DFT results

Compound	Space group	Case	Theory	Remark	Result
SSe2	C2, monoclinic	-	r2SCAN+rVV10	-	switching barrier upper bound 191 meV/atom; polar well depth upper bound 191 meV/atom; non-polar reference's energy above the crystal 191 meV/atom
LaNaSe2	R-3m, rhombohedral	-	r2SCAN and r2SCAN+rVV10	-	highest polar longitudinal frequency 218 cm-1
AsAuPb	P3m1, trigonal	-	r²SCAN	-	lowest optical phonon at the zone centre (negative if imaginary) 46.27 cm⁻¹
Ba2SnTe3	P-3m1, trigonal	-	r2SCAN+rVV10	-	energy above hull 55 meV/atom; cohesive energy 4.02 eV/atom; density 5.45 g/cm³; formation energy with spin-orbit coupling -1.439 eV/atom
CoFeScTa	F-43m, cubic	-	r²SCAN	-	states at the Fermi level 0.42 per eV per atom
LaNi2Zn9	I41/amd, tetragonal	-	r²SCAN	-	resistivity times mean free path along worst axis 18.7 ×10⁻¹⁶ Ω m²
Al2AuBa	Cmcm, orthorhombic	-	PBEsol+SOC	-	superconducting gap 0.025 meV; London penetration depth 61 nm; coherence length 3400 nm; Sommerfeld coefficient with phonon enhancement 5.7 mJ/(K² mol of formula units); states of both spins at Fermi level 0.44 per eV per atom; plasma energy 3.8 eV
LaBiAl2O6	P4/mmm	-	TASK	doubtful	hole mass (harmonic mean over directions) 1.258 m_e
HfS4Sr2	I4/mmm, tetragonal	-	PBE0	-	calculated band gap 1.98 eV
NiCo5O12	P-1	-	r2SCAN+U+rVV10 and HSE06	-	highest polar longitudinal frequency 730 cm-1
CdPb4S5	I4, tetragonal	-	PBEsol	without LO-TO splitting	highest zone-center phonon frequency 227 cm⁻¹
m-LaNbO4(010) surface	-	-	PBEsol	-	surface energy 0.60 J/m²
Ge4La2MnNi	Amm2, orthorhombic	-	r²SCAN	-	elastic constant (C44) 52.8 GPa; elastic constant (C55) 51.8 GPa; elastic constant (C66) 33.2 GPa
MgO3Sn2	Cmcm, orthorhombic	-	r2SCAN+rVV10	-	net magnetic moment 0.00 μB per atom
HgVS2	Pmc21	spins alternating (100) planes	LDA	-	net magnetic moment 0.00 μB per atom
clinopyroxene CrGe2LiO6	P21/c, monoclinic	-	optB88-vdW	in its own antiferromagnetic order	net magnetic moment 0.00 μB per atom
AtCCsFO3PbTl	R3m, rhombohedral	-	r²SCAN	-	net magnetic moment 0.00 μB per atom
In3Mg4Pd	P4/mmm, tetragonal	-	r²SCAN	-	electrons per atom (filled shells, Pd 4d) 9.7; band centre from the Fermi level (filled shells, Pd 4d) -3.32 eV; electrons per atom (filled shells, In 5s) 1.4; band centre from the Fermi level (filled shells, In 5s) -5.48 eV; electrons per atom (filled shells, In 5p) 2.8; band centre from the Fermi level (filled shells, In 5p) -3.04 eV
P4/nmm zirconium silicon selenide (001)/P42/nmc zirconia(001) interface	-	-	r2SCAN+rVV10	this method failed a lab check: work of separation	work of separation 1.37 J/m²
Ba4OPSb	I4mm, tetragonal	CB electrons	HSE06+SOC	-	Seebeck coefficient at 600 K (doping 1e+18 per cm³) -445 μV/K; Seebeck coefficient at 600 K (doping 1e+19 per cm³) -253 μV/K; Seebeck coefficient at 600 K (doping 1e+20 per cm³) -95 μV/K
Ga4Ge2Hf3O16	C2/m, monoclinic	-	r²SCAN	-	bulk modulus 200 GPa
Cu3V4S8	Cm	neutral Cu vacancy, site 4b at 0.24 0.24 0.0, Cu-rich	r²SCAN	-	unrelaxed formation energy 0.61 eV; change of net moment -1 μB
La2LuO6Y	P21/c, monoclinic	-	TPSS	-	calculated widest gap near the Fermi level 4.593 eV; calculated gap between filled and empty levels 4.593 eV
C20H36N2O4	P-1	-	r2SCAN+rVV10 shifted to the HSE06 gap	-	refractive index at long wavelengths 1.59; electronic permittivity 2.53; refractive index at 589 nm 1.61; birefringence at long wavelengths 0.142; birefringence at 589 nm 0.154; Abbe number 50
CdInSbSe	R3m, rhombohedral	CB electrons	HSE06+SOC	-	Seebeck coefficient at 300 K (doping 1e+18 per cm³) -150 μV/K; Seebeck coefficient at 300 K (doping 1e+19 per cm³) -54 μV/K
Ti2AuB2	Cmmm	-	r²SCAN	-	field gradient Vzz (Ti) -0.98 ×10²¹ V/m²; field gradient's asymmetry (Ti) 1; quadrupole coupling size (Ti) 5.84 MHz; highest NQR line (Ti) 1.12 MHz; field gradient Vzz (B) 0.61 ×10²¹ V/m²
CoCuHfRh	Pmmm, orthorhombic	-	r²SCAN	-	net magnetic moment 0.21 μB per atom
Ag2Zn3	C2/m, monoclinic	-	r²SCAN	-	elastic constant (C44) 57.4 GPa; elastic constant (C55) 47.1 GPa; elastic constant (C66) 64.4 GPa; elastic constant (C15) 26.1 GPa; elastic constant (C25) 5.1 GPa; elastic constant (C35) -30.7 GPa
GaGeS16V8	P-4m2, tetragonal	-	r2SCAN shifted to the HSE06 gap	-	calculated onset above band gap 0.35 eV; onset of direct absorption at 10 per μm 1.49 eV; direct absorption at 589 nm 22 per μm; efficiency of an ideal solar cell 0.5 μm thick by direct absorption 20.7 %
CoO5Sr2Y	P1, triclinic	-	r2SCAN+U	-	volume 13.2 Å³ per atom
Li2S3Sn	C2/c, monoclinic	-	r²SCAN	-	strongest infrared line 240 cm-1; strongest infrared line's intensity 373 km/mol; total infrared intensity 3475 km/mol; highest polar longitudinal frequency 384 cm-1
Sc4RhAu2Zn	R-3m	-	r²SCAN	-	width of hyperbolic range 0.00 eV; mean interband ε2 from 800 to 2500 nm 25